First-principles data

## alpha-CsCl (Pm-3m)
PET-OMAD-S (machine-learned potential) results
unit cell volume: 67.08 Å³
number of formula units Z: 1

## In4PAs2Sb (Amm2)
PBEsol results
unit cell volume: 465.0 Å³
number of formula units Z: 2
volume per atom: 29.06 Å³

## PbPt$_2$Sc (No. 225)
r2SCAN results
unit cell volume: 299.7 Å³
number of formula units Z: 4

## Cd$_2$P$_3$SbSi$_2$ (No. 5)
LDA results
unit cell volume: 359.2 Å³
number of formula units Z: 2

## BaSrTi2O6 (R3m)
rigid-ion Morse (force field) results
remark: doubtful
unit cell volume (hexagonal axes): 373.9 Å³
number of atoms in the cell: 30

## ScAlTeS2 (C2/m)
HSE06+D3 results
conventional cell volume: 1435 Å³
number of atoms in the cell: 60
volume per atom: 23.92 Å³

## HgPb3S4 (P-43m)
TPSS results
unit cell volume (Z = 1): 272.6 Å³

## Sc$_3$Y$_4$ (No. 139)
r2SCAN results
conventional cell volume (Z = 2): 417.9 Å³

## Cr$_2$I$_{12}$Mn$_3$ (No. 148)
r2SCAN+U+rVV10 results
volume of the unit cell (hexagonal axes, Z = 3): 1673 Å³

## CsLi$_2$Sb (No. 225)
HSE12 results
cell volume V (Z = 4): 445.4 Å³
volume per atom: 27.84 Å³

## Be3ZnSSe3 (R3m)
PBEsol+D3(BJ)+U results
cell volume V (hexagonal axes, Z = 3): 405.0 Å³

## MgNi$_3$O$_4$ (No. 223)
rigid-ion Morse (force field) results
unit cell volume: 176.0 Å³
number of atoms in the cell: 16
volume per atom: 11.00 Å³